Calculated properties

We ran LDA on AgSbF2Br2 [P4mm] (remark: doubtful: it relaxed to a cell whose proportions differ from the given one's by over 8%) and found that its unit cell volume (Z = 1) is 108.7 Å³.
When PbSnBr4 [R-3m] is calculated with LDA, the unit cell volume (hexagonal axes) is 574.3 Å³ and the number of formula units Z is 3.
When dipraseodymium trioxide [P-3m1] is calculated with GGA-PBEsol, the unit cell volume is 72.50 Å³ and the number of atoms in the cell is 5.
We ran GGA-PBE on LuY2Fe3Ge6 [Cmmm] and found that its unit cell volume (Z = 4) is 826.1 Å³.
We ran LAK on Mo2Ru5Co [Amm2] and found that its unit cell volume (16 atoms) is 226.0 Å³.
When AlB6As7 [R3] is calculated with r²SCAN, the unit cell volume (hexagonal axes) is 625.6 Å³ and the number of atoms in the cell is 42.
We ran r²SCAN on V2Cr3Si3 [Ibam] and found that its unit cell volume (Z = 4) is 406.7 Å³.
We ran GGA-PBEsol on BiRuO3 [R3c] and found that its unit cell volume (hexagonal axes) is 353.6 Å³ and its number of formula units Z is 6.
We ran GGA-PBEsol on CdSnZn2Te4 [Ama2] and found that its unit cell volume is 1051 Å³ and its number of atoms in the cell is 32.
When magnesium monoxide [R3m] is calculated with LDA, the unit cell volume (hexagonal axes) is 207.2 Å³ and the number of formula units Z is 9.
We ran r²SCAN on TbNb4S8 [P63/mmc] and found that its unit cell volume is 540.0 Å³ and its number of atoms in the cell is 26.
When Ag2SiP2 [I-42d] is calculated with r2SCAN+rVV10, the unit cell volume is 362.2 Å³ and the number of atoms in the cell is 20.
We ran r²SCAN on Ag2CuAl3 [P3m1] and found that its unit cell volume is 93.14 Å³ and its number of formula units Z is 1.
We ran GGA-PBEsol on NaLaPt10 [P6/mmm] and found that its unit cell volume is 214.9 Å³ and its number of atoms in the cell is 12.
When PbSi3C2Ge2 [P3m1] is calculated with PET-MAD-S 1.6 (machine-learned potential), the unit cell volume (8 atoms) is 133.1 Å³.
When CaMg2La [Fm-3m] is calculated with HSE, the unit cell volume (Z = 4) is 506.1 Å³.